Gd2Re2C3 [C2/m] was studied in r²SCAN, where its per-atom electron population of the occupied Gd(5d) states equals 2.1, its per-atom electron population of the occupied Gd(4f) states equals 7.1, its E<sub>F</sub>-referenced center of mass of the occupied Gd 4f partial DOS equals -4.60 eV, its per-atom electron population of the occupied Re(5d) states equals 5.6, its E<sub>F</sub>-referenced center of mass of the occupied Re 5d partial DOS equals -3.58 eV and its per-atom electron population of the occupied C(2p) states equals 3.2.
Au8In2Sb [C2/m] was studied in r²SCAN, where its per-atom electron population of the occupied Au(5d) states equals 9.7, its E<sub>F</sub>-referenced center of mass of the occupied Au 5d partial DOS equals -4.45 eV, its per-atom electron population of the occupied In(5s) states equals 1.4, its E<sub>F</sub>-referenced center of mass of the occupied In 5s partial DOS equals -5.87 eV, its per-atom electron population of the occupied In(5p) states equals 2.3 and its E<sub>F</sub>-referenced center of mass of the occupied In 5p partial DOS equals -3.84 eV.
Within r2SCAN, by a search for non-collinear orders, Mn2CuGa [I4/mmm] is found to have a net magnetisation with non-collinear spins allowed of 4.66 μB per formula unit.
BaCuB<sub>2</sub>O<sub>5</sub> [C2, monoclinic] was studied in r²SCAN, where its elastic tensor component C<sub>46</sub> equals -1.8 GPa.
A substitutional Se impurity at the As site (Se<sub>As</sub>) in CaCuAs [P6<sub>3</sub>/mmc, hexagonal] was studied in HSE, where its transition level ε(+1/0) measured from the VBM equals 0.49 eV and its transition level ε(+1/0) measured down from the CBM equals 0.02 eV.
Within r²SCAN, ZnAl3 [I4/mmm] is found to have a bulk modulus K of 90 GPa.
Within r²SCAN, BaSr<sub>3</sub>Pb<sub>2</sub> [Pmc2<sub>1</sub>, orthorhombic] is found to have an E(VB) − E(VB−1) of 0.01 eV.
La<sub>3</sub>Pt<sub>5</sub>Zn<sub>6</sub> [Pmmn, orthorhombic] was studied in r²SCAN, where its La-5d N(E<sub>F</sub>) per eV per La atom equals 0.94, its La-4f N(E<sub>F</sub>) per eV per La atom equals 0.11, its Pt-5d N(E<sub>F</sub>) per eV per Pt atom equals 0.20 and its Zn-3d N(E<sub>F</sub>) per eV per Zn atom equals 0.009.
Within r²SCAN, Ca<sub>6</sub>RhAg<sub>5</sub> [Cmmm, orthorhombic] is found to have an unscreened Drude plasma frequency ħω_p of 5.23 eV, an unscreened plasma energy (minimum over polarisation directions) of 5.16 eV, a ħω of the lowest plasmon of 10.45 eV, a plasmonic FOM (−Re ε/Im ε) at 633 nm of 1.2, a solar energy absorption of an opaque layer of 29 % and a visible light transmittance of a 10 nm film of 46 %.
Within rev-vdW-DF2, AlSiS [R-3m, rhombohedral] (at 4 GPa) is found to have a lowest q = 0 optical phonon frequency ν<sub>opt</sub> (minus sign if imaginary) of 82.82 cm-1, an average κ<sub>L</sub> at 300 K of 23.07 W/(m·K), a phonon thermal conductivity κ<sub>ph</sub> in the plane normal to c at 300 K of 29.86 W/(m·K), a c-axis κ<sub>lat</sub> at 300 K of 9.486 W/(m·K) and a lattice thermal conductivity (κ<sub>xx</sub> + κ<sub>yy</sub> + κ<sub>zz</sub>)/3 at 300 K with one isotope per element of 23.47 W/(m·K).
Within r2SCAN with HSE06 band edges, a substitutional N impurity at the O site (N<sub>O</sub>) in Ga<sub>2</sub>Si<sub>2</sub>O<sub>7</sub> [P2<sub>1</sub>/c, monoclinic] (4e site (0.1, 0.21, 0.31)) (remark: further charges may be stable) is found to have an emission bandwidth at 300 K for electron capture by a center of charge 0 of 0.76 eV.
Within r2SCAN+rVV10, Sr<sub>2</sub>MgBiSb [Cmc2<sub>1</sub>, orthorhombic] is found to have an rms vibrational amplitude of strontium along a single axis at T = 298 K of 0.125 Å, an rms vibrational amplitude of magnesium along a single axis at T = 298 K of 0.120 Å, an rms vibrational amplitude of bismuth along a single axis at T = 298 K of 0.105 Å and an rms vibrational amplitude of antimony along a single axis at T = 298 K of 0.119 Å.
A neutral Ni vacancy (site 3 of 3) in TaNi7 [P-6m2] (24-atom cell, Ta-rich) was studied in HSE (remark: doubtful: it includes the strain energy of another functional's geometry), where its ΔE<sub>f</sub> equals 1.51 eV.
Within HSE, the (11-20) surface of Na<sub>2</sub>TiTeO<sub>6</sub> [R-3, rhombohedral] (slab thickness = 8.1 Å) is found to have a surface ionisation energy of 7.75 eV.
Within r²SCAN, Mg<sub>12</sub>RhCu<sub>6</sub> [Im-3, cubic] is found to have a plasma energy ħω_p of 5.23 eV, a Fermi velocity v<sub>F</sub> (rms) of 8.44 ×10⁵ m/s and a ρ<sub>0λ</sub> product of 15.8 ×10⁻¹⁶ Ω m².
C14H17FN2O2S [P21] was studied in HSE, where its calculated band gap equals 4.25 eV.